compound	space group	case	method	calculated band gap [eV]
AlSiCN	Pmn21	-	DD-r2SCANH	4.63
C4H12I4N2	P-1	at 3 GPa	GW (G₀W₀@r2SCAN)	3.52